tetragonal LaOF, neutral La vacancy, La-rich chemical potentials | r2SCAN | unrelaxed E_form: 15.86 eV | change in total magnetization: 1 Bohr magnetons
C6H8N2 (space group No. 14), under an applied pressure of 3 GPa | G0W0+BSE | exciton binding energy (lowest direct state): 2.061 eV | refractive index at λ = 589 nm from the Bethe–Salpeter equation: 1.822